Computed values

We ran DFT (r2SCAN) on Co$_2$Nb$_3$Rh in Cm, no. 8 and found that its unit cell volume is 348.8 Å³, its number of formula units Z is 4 and its volume per atom is 14.53 Å³.

When AuGeLiS$_2$Se$_2$Sr in P1, no. 1 is calculated with AM05, the conventional cell volume is 190.3 Å³ and the number of formula units Z is 1.

We ran MS2 on Ge$_6$SiSn in P3m1, no. 156 and found that its volume of the conventional unit cell is 191.5 Å³, its number of formula units Z is 1 and its volume per atom is 23.94 Å³.

When FOSb in Pnma, no. 62 is calculated with DFT (r2SCAN), the conventional cell volume (Z = 4) is 229.8 Å³ and the volume per atom is 19.15 Å³.

When Cr$_3$Nb$_6$VZr$_2$ in Cmmm, no. 65 is calculated with MACE-MPA-0 (machine-learned potential), the unit cell volume (Z = 2) is 406.6 Å³.

When GaSi$_3$Sr$_4$ in Pmm2, no. 25 is calculated with r²SCAN+rVV10, the conventional cell volume is 225.9 Å³ and the number of atoms in the cell is 8.

When 1T-TaTe$_2$ in P$\bar{3}$m1, no. 164 is calculated with DFT-LDA, the volume of the conventional unit cell is 74.86 Å³, the number of formula units Z is 1 and the volume per atom is 24.95 Å³.

When BiSeTh in P4/nmm, no. 129 is calculated with DFT (r2SCAN), the unit cell volume (Z = 2) is 170.2 Å³.

We ran DFT (r2SCAN) on BeGe$_2$N$_4$Zn in I$\bar{4}$, no. 82 and found that its unit-cell volume is 163.7 Å³, its number of atoms in the cell is 16 and its volume per atom is 10.23 Å³.

When AgAsCdS$_3$ in Cc, no. 9 is calculated with DFT (r2SCAN), the unit cell volume is 541.5 Å³, the number of atoms in the cell is 24 and the volume per atom is 22.56 Å³.

We ran DFT (PBEsol) on orthorhombic FrCs3I4 in Cmmm, no. 65 and found that its volume of the conventional unit cell (Z = 2) is 904.1 Å³.

We ran DFT (r2SCAN) on scheelite F$_4$LiLu and found that its cell volume V is 275.1 Å³, its number of atoms in the cell is 24 and its volume per atom is 11.46 Å³.

We ran GFN1-xTB (tight binding) on pseudobrookite MgO$_5$Ti$_2$ and found that its unit cell volume is 318.3 Å³, its number of formula units Z is 4 and its volume per atom is 9.948 Å³.

We ran DFT (r2SCAN) on silica sodalite (SiO2) in Im-3m and found that its unit-cell volume (Z = 12) is 714.2 Å³.

We ran DFT (r2SCAN) on BaFScSn in P4/nmm, no. 129 and found that its cell volume is 221.6 Å³ and its number of atoms in the cell is 8.

We ran PET-OMat-S (machine-learned potential) on AlGa$_2$Ni$_4$Y in R$\bar{3}$m, no. 166 and found that its volume of the unit cell (hexagonal axes) is 347.0 Å³, its number of formula units Z is 3 and its volume per atom is 14.46 Å³.

When In$_3$P$_2$ in Cmc2$_1$, no. 36 is calculated with r²SCAN+rVV10, the cell volume (Z = 8) is 1050 Å³.

When Al$_3$Ni$_2$Ru in P4/mmm, no. 123 is calculated with DFT-LDA, the unit-cell volume (6 atoms) is 71.83 Å³ and the volume per atom is 11.97 Å³.

When Ag$_2$CdSTe in P3m1, no. 156 is calculated with DFT (r2SCAN), the volume of the conventional unit cell is 123.3 Å³, the number of atoms in the cell is 5 and the volume per atom is 24.66 Å³.

We ran DFT (PBEsol) on NbW$_2$ in I4/mmm, no. 139 and found that its unit cell volume (Z = 2) is 97.32 Å³ and its volume per atom is 16.22 Å³.

We ran DFT (r2SCAN) on Co$_5$CuTe$_8$ in F$\bar{4}$3m, no. 216 and found that its unit cell volume is 1226 Å³ and its number of atoms in the cell is 56.

When melanothallite (Cl$_2$Cu$_2$O) is calculated with DFT (r2SCAN), the volume of the unit cell is 705.6 Å³ and the number of atoms in the cell is 40.

When CsInMo$_2$O$_8$ in P$\bar{3}$m1, no. 164 is calculated with SevenNet-0 (machine-learned potential), the unit cell volume is 258.1 Å³, the number of formula units Z is 1 and the volume per atom is 21.51 Å³.

We ran DFT (r2SCAN) on InZr$_2$ in P6$_3$/mmc, no. 194 and found that its volume of the conventional unit cell (Z = 2) is 134.3 Å³.

When Al$_2$Se$_2$Te in Immm, no. 71 is calculated with vdW-DF3-opt2, the conventional cell volume (Z = 2) is 240.0 Å³.

When B$_2$BeO$_{14}$Si$_3$Sr$_4$ in P1, no. 1 is calculated with DFT (r2SCAN), the cell volume V is 283.7 Å³ and the number of atoms in the cell is 24.

We ran DFT (PBEsol) on V5Sb4 in I4/m and found that its volume of the unit cell is 321.7 Å³ and its number of formula units Z is 2.

When Cs2CO3 in P63/mcm is calculated with rSCAN, the cell volume V is 244.7 Å³ and the number of atoms in the cell is 12.

We ran r²SCAN+U on Mn$_2$Na$_2$O$_6$Pd in C2/m, no. 12 and found that its volume of the unit cell (Z = 2) is 259.6 Å³.

We ran PET-OMat-S (machine-learned potential) on BaHg2P2 in P-3m1 and found that its volume of the conventional unit cell is 132.5 Å³, its number of formula units Z is 1 and its volume per atom is 26.50 Å³.

We ran DFT (r2SCAN) on MnNi$_3$ in Pmmn, no. 59 and found that its cell volume (Z = 2) is 90.00 Å³.

We ran DFT (r2SCAN) on CaIrLa$_2$O$_6$ in C2/m, no. 12 and found that its volume of the conventional unit cell (40 atoms) is 587.2 Å³.